Simulation summary

HSE06, on the structure from r²SCAN run on Li2CdGeS4 (space group Pmn21) finished: electronic permittivity in HSE06 = 4.39